Calculated properties

Tl2CuF4 (I4/mmm); DFT-r2SCAN; in-plane electron effective mass m*_ab: 4.3 mₑ; effective mass of electrons along the crystallographic c axis: 4.6 mₑ
PtRuNb14 (Cmmm); DFT-r2SCAN; spectral reflectance R(λ) at 450 nm: 58 %; spectral reflectance R(λ) at 550 nm: 64 %; spectral reflectance R(λ) at 633 nm: 67 %; spectral reflectance R(λ) at 650 nm: 67 %
IrPuCsO6 (C2/m); r2SCAN+U; d_NN(Ir–O): 1.89 Å; d_NN(Pu–O): 1.91 Å; d_NN(Cs–O): 3.24 Å
Sc4AsP2Te (Cmmm); DFT-r2SCAN (remark: without LO-TO splitting); highest phonon wavenumber at q = 0 (without LO–TO splitting): 300 cm-1